formula & functional & remark & valence offset (film less substrate) [eV] & conduction offset (film less substrate) [eV] \\
\hline
tetragonal Si$_3$Ge(112) [diamond structure (110)]/cubic Ge(110) interface & HSE06 & not checked against measurements & -0.61 & -0.48 \\
tetragonal PtS(101)/anti-Ruddlesden-Popper Ca$_4$P$_2$O(001) interface & r²SCAN+rVV10 with HSE06 band edges & - & 0.28 & -0.19 \\
tetragonal CdGeAs$_2$(100)/cubic InP(100) interface, coincidence cell 2 & r²SCAN+rVV10 with HSE06 band edges & not checked against measurements & 0.53 & -0.40 \\
orthorhombic Sr$_2$Ta$_2$O$_7$(010)/trigonal BaMg$_2$Sb$_2$(0001) interface & r²SCAN+rVV10 with HSE06 band edges & - & -4.37 & -1.17 \\
F-43m ZnS(110) on P2/c InTaO4(110) & r²SCAN+rVV10 with HSE06 band edges & - & 1.92 & -0.04 \\
monoclinic Ba$_3$P$_{14}$(010)/cubic CaO(100) interface & r²SCAN+rVV10 with HSE06 band edges & - & -0.479 & -3.36 \\
tetragonal CdGeAs$_2$(101)/tetragonal CdSnP$_2$(101) interface, coincidence cell 2 & r²SCAN+rVV10 & not checked against measurements & 0.35 & -0.36 \\
cubic GaSb(110)/tetragonal ZrO$_2$(100) interface, coincidence cell 3 & r²SCAN+rVV10 with HSE06 band edges & - & 3.91 & -1.17 \\